First-principles data

Q: What does DD-RSH-CAM give for aluminum substituting for germanium in ordered Sn₀.₇₅Ge₀.₂₅O₂ [Immm, no. 71] (remark: further charges may be stable)?
A: The emission linewidth at 300 K for electron capture by the 0 charge state is 0.75 eV.

Task: estimate the r²SCAN result for Co₄ThNd [R3m, no. 160].
Answer: shear modulus 29 GPa and tensile modulus 78 GPa

Task: estimate the GGA-PBEsol result for hexagonal diamond Si [P6₃/mmc, no. 194] (remark: doubtful: the gap is so narrow that the bands may be inverted).
Answer: electron effective mass 0.27 m₀
Experiment gives Si (phase not stated) an electron mass of 0.19 m_e (lowest value of the anisotropic mass).

Task: estimate the r2SCAN+rVV10 result for La₄P₂TeSe [P2/m, no. 10].
Answer: lightness (L*) 56, a* value -9, CIELAB b* -6 and C* 11

Task: estimate the r²SCAN result for Cu₂PrSi₂ [I4/mmm, no. 139].
Answer: heat of formation -0.6 eV per atom

Q: What does r²SCAN give for Cu₄Pt₅Pd [P4/mmm, no. 123]?
A: The g(E_F) is 1.06 per eV per atom.

Task: estimate the r²SCAN result for LiAlSn₂B₄O₁₂ [R3̄, no. 148].
Answer: mean atomic volume 9 Å3/atom

Q: What does HSE06+SOC give for GaSb/In₀.₅Al₀.₃₇₅Ga₀.₁₂₅As, pseudomorphic on In₀.₆₂₅Al₀.₃₇₅As(001)?
A: The conduction band offset E_c(In₀.₅Al₀.₃₇₅Ga₀.₁₂₅As) − E_c(GaSb) is -0.533 eV, the valence band offset E_v(GaSb) − E_v(In₀.₅Al₀.₃₇₅Ga₀.₁₂₅As) is 0.962 eV, the calculated band gap E_g of GaSb is 0.688 eV and the calculated band gap E_g of In₀.₅Al₀.₃₇₅Ga₀.₁₂₅As is 1.12 eV.

Q: What does r²SCAN give for K2PbF4 [Pbam]?
A: The mean atoms-in-molecules (AIM) basin volume for K is 19.3 Å3, the mean atoms-in-molecules (AIM) basin volume for Pb is 22.4 Å3 and the mean atoms-in-molecules (AIM) basin volume for F is 17.3 Å3.

Task: estimate the PBEsol+DMFT result for NiAs-type NbS (uniaxial strain ε = +2% along [11̄00]).
Answer: calculated E_g 0.0 eV

Q: What does r2SCAN+rVV10 give for Li3Pb2NpSe6 [C2/m]?
A: The calculated energy gap including spin-orbit interaction is 0.00 eV.

Q: What does r²SCAN give for a Ni₄B₃/InGaP₂(001) Schottky junction?
A: The interface energy E_int is 0.97 J/m2.